| crystal | symmetry | method | interband ε2 (0.5 eV) | interband ε2 (0.75 eV) | interband ε2 (1 eV) | interband ε2 (1.25 eV) | interband ε2 (1.5 eV) | interband ε2 (2 eV) |
|---|---|---|---|---|---|---|---|---|
| Ga₃Au₄Ba₂Sb | No. 115 | r²SCAN | 77 | 45 | 37 | 27 | 25 | 20 |
| GaMg₄Ge₃ | No. 25 | r²SCAN | 43 | 17 | 12 | 13 | 13 | 21 |